Calculated properties

## Mn2Fe (space group C2/c)
MEAM (force field) results
unit cell volume (12 atoms): 146.4 Å³
volume per atom: 12.20 Å³

## Pa2InGe2 (space group P4/mbm)
r2SCAN results
unit cell volume: 225.7 Å³
number of atoms in the cell: 10
volume per atom: 22.57 Å³

## Ni5Cu6 (space group C2/m)
r2SCAN results
unit cell volume: 240.8 Å³
number of formula units Z: 2
volume per atom: 10.94 Å³

## Na2MgGeTe4 (space group I-42m)
r2SCAN results
unit cell volume: 481.6 Å³
number of atoms in the cell: 16

## Tl2BaHfTe4 (space group I-42m)
r²SCAN+rVV10 results
unit cell volume: 580.2 Å³
number of formula units Z: 2

## Sn3N4 (space group P63)
PET-OMAD-S (machine-learned potential) results
unit cell volume (14 atoms): 231.9 Å³

## Ti7Mo6 (space group R-3m)
PBEsol results
unit cell volume (hexagonal axes, 39 atoms): 634.7 Å³
volume per atom: 16.27 Å³

## B2 TiRu (space group Pm-3m)
MS0 results
unit cell volume: 28.92 Å³
number of formula units Z: 1